Calculated properties

1. Cu3Pt4 [I4/mmm]: SevenNet-l3i5 (machine-learned potential) elastic constant C44 99.93 GPa, Voigt-Reuss-Hill Poisson ratio ν_VRH 0.369, longitudinal wave velocity of the polycrystalline aggregate 4.269 km/s, transverse elastic wave velocity in the polycrystal 1.947 km/s, Debye temperature (elastic) 271.2 K
2. CuGd3S7Si [P6_3], absolute temperature 600 K: r²SCAN lattice thermal conductivity κ_L of an individual 100 nm crystallite along the a axis 0.88 W m-1 K-1, b-axis κ_ph within one 100 nm crystallite 0.88 W m-1 K-1, lattice thermal conductivity along the c axis within a single 100 nm grain 1.1 W m-1 K-1
3. ordered CuIn0.5Al0.5SeS [C2]: r²SCAN refractive index n_b (E ∥ b) 2.761, refractive index n_c (E ∥ c) 2.762, refractive index n for polarisation along θ = 45° from z, φ = 0° from x 2.783
4. Rh2SnV [I4/mmm]: HSE calculated band gap E_g 0.00 eV
5. As2Ni4SbSr [P4/mmm]: r²SCAN unscreened plasma frequency 4.44 eV, rms electron group velocity at E_F 4.38 ×10⁵ m/s, interconnect figure of merit ρλ 11.3 ×10⁻¹⁶ Ω m², lowest free-carrier plasma energy 2.64 eV, largest principal plasma frequency 5.11 eV, ρ × λ (best axis) 8.52 ×10⁻¹⁶ Ω m²
6. In2La3Mg [P4/mmm]: r²SCAN Mg magnetic moment 0.04 Bohr magnetons
7. CuGaZn5 [C2/c]: r²SCAN bare intraband plasma frequency ħω_p 6.44 eV, minimum Drude plasma frequency over polarization directions 5.32 eV, lowest plasmon excitation energy 12.61 eV, −ε_1/ε_2 at 633 nm 0.55, solar absorptance at zero transmittance 23 %, luminous transmittance of a 10 nm thick film 10 %
8. BiF6K [P312]: GGA-PBEsol lowest q = 0 optical phonon frequency ν_opt (minus sign if imaginary) 36.74 cm⁻¹